DFT results

crystal & symmetry & system & method & result \\
\hline
orthorhombic NH4CaCl3 & Pmc21 & - & r2SCAN & EFG Vzz (Ca) 0.61 ×10²¹ V/m²; calcium electric field gradient (EFG) asymmetry parameter 0.13; magnitude of CQ(Ca) 0.604 MHz; frequency of the uppermost Ca NQR line 0.129 MHz; EFG Vzz (N) -0.22 ×10²¹ V/m²; nitrogen electric field gradient (EFG) asymmetry parameter 0.98 \\
monoclinic K2PaNpS4 & P2/m & - & r²SCAN+rVV10 & average Bader charge of K 0.79 e; average Bader charge of Pa 2.05 e; average Bader charge of Np 1.79 e; average Bader charge of S -1.36 e \\
Cu3Si & Pm-3m & - & r2SCAN & bulk modulus B0 164 GPa \\
trigonal MgPdInSn & P3m1 & - & r2SCAN & D(EF) with spin-orbit interaction 0.33 per eV per atom \\
rhombohedral Ba3Sr3NbO8 & R-3m & - & r2SCAN & vibrational contribution to the free energy at 50 K 41 meV per atom; vibrational contribution to the free energy at 100 K 38 meV per atom; vibrational contribution to the free energy at 200 K 21 meV per atom; vibrational contribution to the free energy at 298 K -5 meV per atom; vibrational contribution to the free energy at 600 K -125 meV per atom; vibrational contribution to the free energy at 1000 K -344 meV per atom \\
orthorhombic Y2InSn & Amm2 & - & r2SCAN & bare plasma frequency ωpl 3.36 eV; rms band velocity at the Fermi level 4.19 ×10⁵ m/s; ρλ 19.2 ×10⁻¹⁶ Ω m²; ωp,min 2.09 eV; largest principal value of ωp 4.57 eV; ρλ along the most favorable axis 10.4 ×10⁻¹⁶ Ω m² \\
Cs4CaNi3F12 & R-3m & at 300 K & r²SCAN+U & phonon thermal conductivity along the a axis 1.6 W/m-K; lattice thermal conductivity along the b axis 1.6 W/m-K; κph ∥ c 2.3 W/m-K \\
C9H10ClN3O & P-1 & - & r²SCAN+rVV10 & E_hull 235 meV per atom; E_coh 4.81 eV atom⁻¹; density ρ 1.61 g/cm³ \\